First-principles data

IO6RbTi (space group P312, trigonal)
functional: r2SCAN
nearest neighbours (I–O): 1.89 Å
nearest neighbours (Ti–O): 1.97 Å
nearest neighbours (Rb–O): 2.90 Å

Ag5HgO6Sb (space group P-31c, trigonal)
functional: r2SCAN
electrons per atom (filled shells, Sb 5p): 1.1
band centre from the Fermi level (filled shells, Sb 5p): -5.40 eV
electrons per atom (filled shells, O 2p): 5.1
band centre from the Fermi level (filled shells, O 2p): -3.49 eV

Ca2InO6Ru (space group P21/c, monoclinic), at 300 K
functional: r2SCAN
median free path (heat carriers): 35 nm
median speed (heat carriers): 3.4 km/s
median lifetime (heat carriers): 8.4 ps

brannerite-type ZnV2O6 (space group C2/m)
functional: r2SCAN
distance to the next valence band: 0.54 eV

C9H5F3MoO3 (space group P1, triclinic)
functional: DD-r²SCANH
theoretical band gap: 6.00 eV

cubic titanium(IV) sulfide (space group Fd-3m, cubic), +2% biaxial strain in the (110) plane, other dimensions held
functional: r²SCAN-L
energy relative to the unstrained cell: 5.204 meV/atom
mean in-plane stress, positive in tension: 2.415 GPa

Sc2RhPuO8 (space group Cmmm)
functional: r²SCAN shifted to the HSE06 gap
refractive index at 589 nm (along a): 3.16
refractive index at 589 nm (along b): 2.43
refractive index at 589 nm (along c): 3.48

Ba2Ag2ZnO2Se2 (space group I4/mmm)
functional: r2SCAN
electron effective mass: 0.18 m_e

BaSe12Sr3Zr4 (space group Pm, monoclinic)
functional: r²SCAN+rVV10
hydrostatic bulk modulus: 51.3 GPa

K3CuF6 (potassium hexafluorocuprate(III)) (space group P21/c, monoclinic)
functional: r2SCAN
field gradient Vzz (Cu): 0.34 ×10²¹ V/m²
field gradient's asymmetry (Cu): 0.41
quadrupole coupling size (Cu): 1.81 MHz
highest NQR line (Cu): 0.928 MHz

rock-salt BaO (space group Fm-3m), +1% biaxial strain in the (110) plane, other dimensions held
functional: DD-r²SCANH
theoretical band gap: 4.22 eV
experimental value: unstrained BaO (Fm-3m): band gap 4.2 eV (single crystal)

EuF6K2 (space group Immm, orthorhombic)
functional: r2SCAN
magnetisation: 0.39 T

AmMoN3 (space group C2/c)
functional: r2SCAN
states at Fermi level with spin-orbit coupling: 0.61 per eV per atom

ordered Mg0.75Zn0.25Se (space group P-43m, cubic), point defect V(Se)
functional: the study of a defect in DD-RSH-CAM (with r²SCAN+rVV10's lattice and size correction)
defect's acceptor level by DD-RSH-CAM, above the valence-band top: 3.89 eV
defect's deepest level by DD-RSH-CAM, from the nearer band edge: 1.62 eV
anion vacancy's donor level below the conduction-band bottom, by DD-RSH-CAM: 1.62 eV

Na2SrTe4Th (space group P2/m, monoclinic)
functional: r²SCAN+rVV10
distance to the next valence band: 0.00 eV

Bi2La6Se3Te (space group C2/m, monoclinic)
functional: HSE06
theoretical band gap with spin-orbit coupling: 0.00 eV

BIr2Zn2 (space group Cmcm, orthorhombic)
functional: r2SCAN
bulk modulus: 217 GPa

cubic diamond (carbon), Mg(C)–V(C) pair
functional: HSE06
remark: Mg_C–v_C(-3) may not be converged
transition level above valence band (-2/-3): 4.25 eV
transition level below conduction band (-2/-3): 1.06 eV

LaAsTe (space group Pnma)
functional: r²SCAN+rVV10
theoretical band gap: 0.22 eV

Cu3Ga4InLa2 (space group P-4m2, tetragonal)
functional: r2SCAN
formation energy: -0.52 eV/atom

Ag2GaMg4Zn2 (space group P-1, triclinic)
functional: r2SCAN
unscreened plasma energy of free electrons: 5.38 eV
least unscreened plasma energy over polarisations: 4.42 eV
lowest plasmon: 10.86 eV
plasmonic quality −ε1/ε2 at 633 nm: 0.95
sunlight absorbed by an opaque piece: 23 %
daylight through a 10 nm film: 15 %

P3SiSn (space group Pnma, orthorhombic)
functional: r2SCAN
permittivity at 633 nm (ε1): 10
permittivity at 633 nm (ε2): 16

EuGe2-type calcium disilicide (space group P-3m1, trigonal), n-type carriers
functional: r²SCAN + SOC
remark: The undoped crystal's own electrons and holes change the coefficient by 10 μV/K or more up to 10²¹ per cm³ at 300 K, up to 10²¹ at 600 K and up to 10²¹ at 900 K, and the second set's often at heavier doping and lower temperature too. Those values hang on the overlap, and on giving electrons and holes the same relaxation time. r2SCAN can close a real gap
Seebeck coefficient at 600 K (doping 1e+18 per cm³): -22 μV/K
Seebeck coefficient at 600 K (doping 1e+19 per cm³): -22 μV/K
Seebeck coefficient at 600 K (doping 1e+20 per cm³): -22 μV/K
Seebeck coefficient at 600 K (doping 1e+21 per cm³): -23 μV/K

LaNiAs2 (space group Cmcm)
functional: r2SCAN
states at the Fermi level per eV per atom of its element (La 5d): 0.26
states at the Fermi level per eV per atom of its element (La 4f): 0.12
states at the Fermi level per eV per atom of its element (Ni 3d): 0.65
states at the Fermi level per eV per atom of its element (As 4s): 0.042
states at the Fermi level per eV per atom of its element (As 4p): 0.30